Computed values

Rb2GeS3 (C2/m)
functional: r²SCAN and r²SCAN+rVV10
electronic permittivity: 3.47
ionic permittivity: 3.39
refractive index: 1.86
birefringence: 0.145
reflectance below the gap: 0.091
electronic polarisability: 19.4 Å³ per formula unit

WMo2Br12 (P-31m)
functional: HSE06
computed band gap: 1.3 eV

TiSnO4 (Cm)
functional: r²SCAN
vibrational free energy (50 K): 72 meV/atom
vibrational free energy (100 K): 71 meV/atom
vibrational free energy (200 K): 64 meV/atom
vibrational free energy (298 K): 50 meV/atom
vibrational free energy (600 K): -28 meV/atom
vibrational free energy (1000 K): -186 meV/atom

CoGaSn2Te (P4/mmm)
functional: r²SCAN
mean interband ε2 from 800 to 2500 nm: 11

ZrTaGa (P4/nmm)
functional: r²SCAN
colour CIELAB (L*): 75
colour CIELAB (a*): 3
colour CIELAB (b*): 0.00
colour CIELAB (C*): 3

MoIr(10-10) surface (P-6m2)
functional: r²SCAN
surface energy: 2.9 J/m²

FeRh4ZnCd2 (P4/mmm)
functional: HSE06
remark: not the ground state
computed band gap: 0.0 eV

Hg2PBrCl (C2/m), V_Cl defect
functional: r²SCAN+rVV10 with HSE06 band edges
transition level above valence band (+1/-1): 1.63 eV
transition level below conduction band (+1/-1): 0.51 eV

(NH4)2Cu2P6O18·8H2O (P-1)
functional: r²SCAN+U+rVV10
net magnetic moment: 0.0 μB per atom

Co3Si (P6_3/mmc), uniaxially strained by +1% along [0001]
functional: PBEsol+DMFT
largest lasting moment of a d shell in the paramagnet: 0.284 μB
largest instantaneous moment of a d shell: 1.437 μB
mass enhancement of the quasiparticles: 1.556

melt-quenched amorphous Hf24.9Sr6.8Zr3.9O64.4
functional: r²SCAN+rVV10
remark: a learned potential made the glass; this method failed its lab check; its conductivities tend to be low
Allen-Feldman thermal conductivity at 300 K: 0.752 W/(m K)
thermal diffusivity at 300 K: 0.319 mm²/s

Tl2NiRh3F12 (R-3m)
functional: r²SCAN+U
field gradient Vzz (Tl): 0.10 ×10²¹ V/m²
field gradient's asymmetry (Tl): 0.00
field gradient Vzz (Ni): 0.66 ×10²¹ V/m²
field gradient's asymmetry (Ni): 0.00
quadrupole coupling size (Ni): 2.58 MHz
highest NQR line (Ni): 1.29 MHz